Calculated properties

| Crystal | Symmetry | Method | Result |
|---|---|---|---|
| In3Au2Sb5 | C2/m | PET-MAD-S 1.6 (machine-learned potential) | cell volume 524.1 Å³; number of atoms in the cell 20 |
| HfNb2O7 | Pa-3 | PET-OMAD-S+D3(BJ) (machine-learned potential) | cell volume (Z = 4) 758.5 Å³ |
| Na₂NiO₂ | No. 71 | SevenNet-l3i5 (machine-learned potential) | cell volume 127.7 Å³; number of formula units Z 2 |
| LiNbRhGa | F-43m | WC | cell volume (Z = 4) 225.9 Å³; volume per atom 14.12 Å³ |
| Lu₃Rh₂Pt | No. 123 | HSE03 | cell volume (Z = 1) 115.1 Å³ |
| YTiCu₃Pd₃ | No. 6 | DFT (r2SCAN) | cell volume (Z = 1) 122.1 Å³ |
| MgHg₄Se₃Te₂ | No. 160 | hybrid DFT (HSE06) | cell volume (hexagonal axes) 936.6 Å³; number of formula units Z 3 |
| Pt₆CuGa | No. 225 | DFT (r2SCAN) | cell volume (32 atoms) 470.4 Å³ |